compound  space group  theory  calculated excess of the optical onset over the energy gap [eV]  direct optical absorption onset E$_{onset}$ at 10 μm⁻¹ [eV]  absorption coefficient at 589 nm from direct transitions [per μm]  ideal solar conversion efficiency of a 0.5 micron thick PV cell without phonon-assisted absorption [%]
K$_{2}$Y$_{2}$PaSe$_{6}$  C2/m, #12  r²SCAN+rVV10 shifted to the HSE06 gap  0.04  4.35  0.00  14.4